Calculated properties

formula & symmetry & theory & remark & result \\
\hline
Hf$_{3}$Ni$_{6}$Zn$_{2}$Ga & Immm & MACE-MPA-0 (machine-learned potential) & - & shear modulus (Hill average) 28.13 GPa; Young's modulus (Hill average) 79.37 GPa; Poisson's ratio (Hill average) 0.411; longitudinal speed of sound in a polycrystal 4.154 km/s; transverse speed of sound in a polycrystal 1.617 km/s; elastic Debye temperature 226.5 K \\
CuHg2InSe4 & I-4 & LDA & - & shear modulus (Hill average) 19.15 GPa; Young's modulus (Hill average) 52.12 GPa; elastic constant C11 76.96 GPa; elastic constant C12 55.33 GPa; elastic constant C13 54.91 GPa; elastic constant C33 76.11 GPa \\
Sc$_{2}$Mn$_{3}$Ir & R$\bar{3}$m & SevenNet-l3i5 (machine-learned potential) & - & shear modulus (Hill average) 34.62 GPa; Young's modulus (Hill average) 95.29 GPa; elastic constant C11 160.0 GPa; elastic constant C12 82.77 GPa; elastic constant C13 109.7 GPa; elastic constant C33 296.4 GPa \\
HfRh3B & Pm-3m & r²SCAN+rVV10 & - & shear modulus (Hill average) 114.7 GPa; Young's modulus (Hill average) 298.6 GPa; elastic constant C11 450.2 GPa; elastic constant C12 151.5 GPa; elastic constant C44 96.00 GPa; Poisson's ratio (Hill average) 0.302 \\
Cd$_{2}$HgSeTe$_{2}$ & Cm & PBEsol & - & shear modulus (Hill average) 14.25 GPa; Young's modulus (Hill average) 38.62 GPa; Poisson's ratio (Hill average) 0.355; longitudinal speed of sound in a polycrystal 3.117 km/s; transverse speed of sound in a polycrystal 1.477 km/s; elastic Debye temperature 155.5 K \\
Pt$_{8}$Ag & I4/mmm & PET-OMat-S (machine-learned potential) & - & shear modulus (Hill average) 52.08 GPa; Young's modulus (Hill average) 145.0 GPa; elastic constant C11 304.8 GPa; elastic constant C12 164.5 GPa; elastic constant C13 202.8 GPa; elastic constant C33 263.4 GPa \\
La4ZrN5 & I4/m & PET-OMAD-S (machine-learned potential) & - & shear modulus (Hill average) 33.55 GPa; Young's modulus (Hill average) 93.35 GPa; elastic constant C11 175.8 GPa; elastic constant C12 127.3 GPa; elastic constant C13 122.5 GPa; elastic constant C33 189.3 GPa \\
KAgO2 & C2/m & SevenNet-l3i5 (machine-learned potential) & - & shear modulus (Hill average) 16.11 GPa; Young's modulus (Hill average) 42.41 GPa; energy relative to the Pmmm structure -2.49 meV/atom; Poisson's ratio (Hill average) 0.317; longitudinal speed of sound in a polycrystal 3.755 km/s; transverse speed of sound in a polycrystal 1.946 km/s \\
Ba$_{3}$In$_{2}$BiSb$_{3}$ & Cm & MACE-MPA-0 (machine-learned potential) & - & shear modulus (Hill average) 11.56 GPa; Young's modulus (Hill average) 30.06 GPa; highest zone-centre vibration of the computed cell 120.6 cm⁻¹; energy of mixing from Ba3In2Bi4 and Ba3In2Sb4 in the C2/m structure -2.066 meV/atom; Poisson's ratio (Hill average) 0.300; longitudinal speed of sound in a polycrystal 2.606 km/s \\
Ti$_{5}$Ag$_{3}$Ga$_{2}$ & P3m1 & PET-OMat-S (machine-learned potential) & - & shear modulus (Hill average) 31.63 GPa; Young's modulus (Hill average) 85.78 GPa; elastic constant C11 137.4 GPa; elastic constant C12 95.57 GPa; elastic constant C13 64.78 GPa; elastic constant C33 168.6 GPa \\
CsNaSe & P$\bar{6}$m2 & PET-OMAD-S (machine-learned potential) & - & shear modulus (Hill average) 10.34 GPa; Young's modulus (Hill average) 26.01 GPa; elastic constant C11 43.40 GPa; elastic constant C12 25.38 GPa; elastic constant C13 -2.44 GPa; elastic constant C33 39.83 GPa \\
TiAgCoCu & Pmmm & MACE-MPA-0 (machine-learned potential) & doubtful: it relaxed to a cell whose proportions differ from the given one's by over 8% & shear modulus (Hill average) 39.81 GPa; Young's modulus (Hill average) 108.4 GPa; Poisson's ratio (Hill average) 0.361; longitudinal speed of sound in a polycrystal 4.715 km/s; transverse speed of sound in a polycrystal 2.198 km/s; elastic Debye temperature 305.6 K \\